Ra2BaLaPd4 [Pm] by r2SCAN meta-GGA -> unit cell volume 243.0 Å³, number of atoms in the cell 8, volume per atom 30.37 Å³